First-principles data

Formula & Symmetry & Functional & Result \\
\hline
Fe$_{3}$IrCd & P$\bar{1}$ & r2SCAN meta-GGA & unit cell volume 437.4 Å³; number of atoms in the cell 30 \\
CaCrF$_{5}$ & P2$_{1}$2$_{1}$2$_{1}$ & r2SCAN+U & unit cell volume 358.1 Å³; number of formula units Z 4 \\